{"formula": "La5Sn3N", "sg": "P63/mcm", "xc": "r2SCAN", "cell volume [Å³]": 534.8, "number of formula units Z": 2}
{"formula": "AuNb2S4", "sg": "P3m1", "xc": "r2SCAN+rVV10", "unit cell volume [Å³]": 131.0, "number of formula units Z": 1}
{"formula": "LiFe4Se4", "sg": "No. 35", "xc": "r2SCAN", "volume of the conventional unit cell (18 atoms) [Å³]": 369.7}
{"formula": "lithium metaantimonate (LiSbO3)", "sg": "No. 161", "xc": "r2SCAN", "unit cell volume (hexagonal axes, 30 atoms) [Å³]": 306.9}